First-principles data

PET-MAD-S 1.6 (machine-learned potential) gives ReMoO6 (space group Cmmm) a cell volume V of 701.6 Å³, a number of atoms in the cell of 48 and a volume per atom of 14.62 Å³.